Simulation summary

ZrRh in #62 / r2SCAN / electron–phonon coupling constant λ 0.27 / percentage of the electron-phonon coupling constant λ from the three lowest branches 25 % / critical temperature for superconductivity 0.00 K / anisotropic superconducting transition temperature 0.00 K / phonon-enhanced Sommerfeld coefficient 2.2 mJ/(K² mol of formula units) / Fermi-level density of states g(EF) summed over spin 0.37 per eV per atom [experiment: ZrRh (phase not stated): superconducting temperature 2.7 K]